Computed values

We ran Stillinger-Weber (force field) on Cd2Zn2SSe3 (P3m1) and found that its volume of the conventional unit cell is 195.6 Å³ and its number of atoms in the cell is 8.
We ran r2SCAN on Lu4N2S3 (C2/m) and found that its unit cell volume is 354.1 Å³ and its number of formula units Z is 2.